{"formula": "CuSbS2", "sg": "C2/m", "xc": "DFT-PBE", "unit-cell volume [Å³]": 154.6, "number of atoms in the cell": 8, "volume per atom [Å³]": 19.33}